According to the study of a defect (r2SCAN, along one configuration coordinate), nickel replacing copper in LiCuBeSnS4 in I-4, no. 82 has a RT width of the acceptor PL band of 0.27 eV and a Huang-Rhys factor of the defect of 5.8.